First-principles data

| crystal | symmetry | case | observed | functional | remark | result |
|---|---|---|---|---|---|---|
| Pnma YScO3(001) on I-42d ZnGeAs2(110) | - | - | - | r²SCAN+rVV10 | - | ideal work of separation 1.40 J/m^2; smallest cross-interface atomic separation 1.87 angstrom; interface dipole potential step ΔV -1.03 eV |
| ScPt | Pnma | - | - | r²SCAN | - | interband ε_2 at 0.5 eV 58; interband ε_2 at 0.75 eV 49; interband ε_2 at 1 eV 40; interband ε_2 at 1.25 eV 24; interband ε_2 at 1.5 eV 18; interband ε_2 at 2 eV 15 |
| GeSbTe₃ | Pc, no. 7 | - | - | strained cells' stresses (r²SCAN+rVV10) | - | longitudinal modulus used as AMSET input 27 GPa |
| V₃AsN | Cmcm, no. 63 | - | - | r²SCAN | - | shear modulus 80.6 GPa; Young's modulus of elasticity 207 GPa; Poisson's ratio (μ) 0.28; calculated density 6.62 g/cc; bulk modulus under hydrostatic loading 150 GPa; A_U 1.0 |
| K₂CuNbSe₄ | Fddd, no. 70 | (100)-oriented surface, film thickness 5.7 Å | - | HSE06 | - | theoretical min. direct gap 1.278 eV |
| Gd₂Co₃Ge₅ | C2/c, no. 15 | - | - | r²SCAN | - | volume per atom 16.3 Å³ per atom |
| Sr₅Zn₅Ga₂ | C2/m, no. 12 | - | - | r²SCAN | - | shear modulus 13.7 GPa; Young's modulus of elasticity 35.5 GPa; Poisson's ratio (μ) 0.29; calculated density 4.41 g/cc; bulk modulus under hydrostatic loading 27.2 GPa; A_U 2.0 |
| Sr₂MgAsP | Cmc2₁, no. 36 | - | - | r²SCAN+rVV10 and r²SCAN | - | maximum longitudinal piezoelectric stress coefficient 0.36 C/m2; piezoelectric coefficient d_33 maximized over crystal orientation 7.4 pC/N; highest shear-mode piezoelectric charge coefficient 15.0 pC/N; magnitude of the hydrostatic piezoelectric coefficient d_h 0.7 pC/N; highest longitudinal piezoelectric coefficient g 59.3 mV m/N; maximum piezoelectric coupling k² for the thickness mode 1.3 % |
| TiMn₃ | Cm, no. 8 | - | - | r²SCAN | - | average QTAIM charge of Ti 1.20 e; average QTAIM charge of Mn -0.40 e |
| Sr2Zr2Sb2OF2 | I4/mmm | - | - | PBEsol | - | volume per atom 20.9 Å³ per atom |
| Zr₄GeC₃ | P6₃/mmc, no. 194 | - | - | r²SCAN | - | net magnetic moment μ 0.00 Bohr magnetons per atom |
| HP-KB3O5 | C2/c | - | - | r²SCAN | - | m*_DOS (electrons) 0.65 m₀; effective density of states in the conduction band at 300 K 1.3e+19 cm⁻³; splitting between the lowest and second-lowest conduction bands 0.92 eV; hole effective mass 5.6 m₀; m_h* (DOS) 5.5 m₀; N_v at 300 K 3.3e+20 cm⁻³ |
| melt-quenched amorphous Ge–Si–Te (27 at.% Ge, 20 at.% Si and 53 at.% Te) | - | - | - | r²SCAN+rVV10 | a learned potential made the glass; this method failed its lab check; its conductivities tend to be low | Allen-Feldman thermal conductivity at 600 K 0.139 W m⁻¹ K⁻¹ |
| MgO | Fm-3m | N on O's site next to Na on Mg's site | - | HSE06 | - | E_bind for Fermi energy at mid-gap (energy released on pairing) -0.68 eV; E_bind for Fermi energy at the conduction band edge (energy released on pairing) -0.92 eV; E_bind for neutral pair from neutral constituents (energy released on pairing) 1.48 eV |
| KSnMoF6 | P3 | - | - | r²SCAN+U | - | nearest-neighbour bond length d(Mo–F) 2.03 angstrom; nearest-neighbour bond length d(Sn–F) 2.23 angstrom; nearest-neighbour bond length d(K–F) 2.67 angstrom |
| Ba₈PdPt₂Au | P2/m, no. 10 | - | - | r²SCAN | - | Bader volume averaged over Ba sites 42.7 Å^3; Bader volume averaged over Pd sites 49.2 Å^3; Bader volume averaged over Pt sites 49.5 Å^3; Bader volume averaged over Au sites 54.1 Å^3 |
| BiInO₃ | Pnma, no. 62 | (001)-oriented surface, top layer 2 O, then O | - | r²SCAN | - | theoretical forbidden gap width at the crystal surface 3.00 eV |
| BaAg₂Te₂ | Pnma, no. 62 | - | - | r²SCAN and r²SCAN+rVV10 | - | largest ω_LO among the polar modes 143 1/cm |
| Th₂N₂Se | P6₃/mmc, no. 194 | - | Th2N2Se (Ce2O2S type, P-3m1): density 9.43 g/cm³ (X-ray density, X-ray diffraction) | r²SCAN | - | E_hull 13 meV/atom; cohesive energy of the solid 6.99 eV atom⁻¹; calculated density 9.27 g/cc; SOC-corrected formation energy -2.190 eV atom⁻¹ |
| Sb2F13 | P-1 | - | - | r²SCAN+rVV10 | - | main component V_zz of the EFG tensor at Sb 10.5 ×10²¹ V/m²; η_Q(Sb) 0.19; Sb quadrupolar coupling constant C_Q (absolute value) 137 MHz; Sb NQR frequency ν_NQR (highest line) 40.9 MHz |
| Zr₂Co | Pnma, no. 62 | - | - | r²SCAN | - | partial DOS of Zr 4d states at E_F per eV and Zr atom 0.68; partial DOS of Co 3d states at E_F per eV and Co atom 0.53 |
| Ba₂ZnAs₂ | Cmc2₁, no. 36 | - | - | r²SCAN+rVV10 | - | main component V_zz of the EFG tensor at Zn 10.8 ×10²¹ V/m²; η_Q(Zn) 0.07; Zn quadrupolar coupling constant C_Q (absolute value) 31.9 MHz; Zn NQR frequency ν_NQR (highest line) 9.56 MHz |
| V₄CN₃ | Pmm2, no. 25 | - | - | MACE-MPA-0 (machine-learned potential) | - | E_form -0.81 eV atom⁻¹ |
| SrLa₂Se₄ | Fd3̄m, no. 227 | - | - | r²SCAN+rVV10 | - | η_Q(Se) 0.00 |